HSE06+D3 gives TaS2Cl2 (space group C2/m) a net magnetization of 0.0 μ_B/atom.
r²SCAN gives Br6MoRb2 (space group I4/mmm) a net magnetization of 0.0 μ_B/atom.
r²SCAN gives V4C2N (space group C2) a net magnetization of 0.0 μ_B/atom.
r2SCAN+rVV10 predicts that CuF5Na4 (space group R-3m) has a net magnetization of 0.0 μ_B/atom.
HSEsol predicts that HfVO4 (space group Pmc21) has a net magnetization of 0.2 μ_B/atom.
r²SCAN predicts that CsTiF4 (space group Imma) has a net magnetization of 0.0 μ_B/atom.
r²SCAN predicts that RbNa5Se3 (space group P-3m1) has a net magnetization of 0.0 μ_B/atom.
r2SCAN+rVV10 predicts that I7Nb3Te (space group P3m1) has a net magnetization of 0.0 μ_B/atom.